Crystal  Space group  Case  Functional  Remark  Result
InRh4NbMg2  P4/mmm, #123  -  r²SCAN  -  average net Bader charge per Mg atom 1.60 e; average net Bader charge per Nb atom 1.34 e; average net Bader charge per Rh atom -1.24 e; average net Bader charge per In atom 0.44 e
CrInSr3O6  R-3c, #167  temp. 600 K  r2SCAN+U  -  a-axis lattice thermal conductivity of a single 100 nm grain 2.0 W/m·K; grain-interior phonon thermal conductivity parallel to b at 100 nm grain size 2.0 W/m·K; intragrain lattice thermal conductivity along c for a grain size of 100 nm 3.3 W/m·K
ScSr2SbO6  C2/m, #12  -  r²SCAN  -  highest longitudinal-optic (LO) polar mode frequency 765 cm⁻¹
F-43m NbRuSb(110) on P-4m2 Ga2AsP(112) [zincblende (110)]  -  -  r2SCAN+rVV10 with HSE06 band edges  -  band offset VBM(film) − VBM(substrate) -0.17 eV; band offset CBM(film) − CBM(substrate) -0.94 eV
VMnBiO5  P-1, #2  -  r2SCAN+U, with HSE06's ε∞  -  static k value 16
Ti6ON5  C2/m, #12  -  r²SCAN  metallic, and in good metals electrons carry most of the heat  κel at 300 K from the Wiedemann–Franz relation 20 W/m·K; Pugh ratio (K/G) 1.58; speed of sound (longitudinal) 9.72 km s⁻¹; shear wave velocity 5.70 km s⁻¹; Debye sound velocity vD 6.32 km s⁻¹; ΘD 886 K; lower limit of lattice thermal conductivity 2.6 W/m·K
Sn2TeS6  P-31m  -  r2SCAN with spin–orbit coupling  The undoped crystal's own electrons and holes change the coefficient by 10 μV/K or more up to 10¹⁸ per cm³ at 900 K, and the second set's often at heavier doping and lower temperature too. Those values hang on the gap, and on giving electrons and holes the same relaxation time. r2SCAN usually makes a gap too narrow. HSE06 gives these bands a gap of 1.36 eV  intrinsic Seebeck coefficient at 600 K with DOS scattering -69 μV K⁻¹; intrinsic Seebeck coefficient at 900 K with DOS scattering -27 μV K⁻¹
Cd2Sn4STe5  P3m1, #156  -  HSE06  -  DOS within ~0.4 eV of EF 0.078 states/eV per atom
Ir2TiO6  Cmmm, #65  -  r²SCAN  -  mean atomic volume 11 Å³ per atom
Rh4Ca4Si3  C2/c, #15  -  r²SCAN  -  3d-projected local density of states at the Fermi level per eV per calcium atom 0.25; 4d-projected local density of states at the Fermi level per eV per rhodium atom 0.48; 3p-projected local density of states at the Fermi level per eV per silicon atom 0.56
VBaO3  P1, #1  -  r2SCAN+U  -  maximum spin moment within an atomic sphere 1.40 μ_B
CuPd3La2P4  P-4m2, #115  -  r²SCAN  -  5d orbital population per La atom (occupied states) 2.2; barycentre of the filled part of the La 5d band referenced to the Fermi energy -3.27 eV; 4f orbital population per La atom (occupied states) 0.2; barycentre of the filled part of the La 4f band referenced to the Fermi energy -2.11 eV; 4d orbital population per Pd atom (occupied states) 9.1; barycentre of the filled part of the Pd 4d band referenced to the Fermi energy -4.13 eV
Al3ScN4  Cm, #8  -  r2SCAN with spin–orbit coupling  -  r2SCAN-calculated gap including spin-orbit effects 4.26 eV
F-43m ZnSe(110)/P-4m2 Ga2AsP(100) [zincblende (110)] heterointerface  -  -  r2SCAN+rVV10 with HSE06 band edges  not checked against measurements  band offset VBM(film) − VBM(substrate) -0.82 eV; band offset CBM(film) − CBM(substrate) -0.24 eV
MgGaAlS4  I-4  at 300 K  r²SCAN  -  lattice thermal conductivity 12 W/m·K; lattice contribution to thermal conductivity in the isotopically pure limit 12 W/m·K; κ_lat (grain size 100 nm) 5.8 W/m·K; lattice contribution to the thermal diffusivity 7.3 mm²/s; constant-volume heat capacity 1.61 MJ/(m³ K); anharmonic linewidth/frequency (heat-capacity-weighted, %) 0.75
zinc-blende GeSi  -  Pd at the Ge position (PdGe)  r2SCAN with HSE06 band edges  further charges may be stable  acceptor ionization energy (0/-) 0.77 eV; (0/-) defect level below the bottom of the conduction band 0.33 eV; (-/2-) defect level above the top of the valence band 1.06 eV; (-/2-) defect level below the bottom of the conduction band 0.04 eV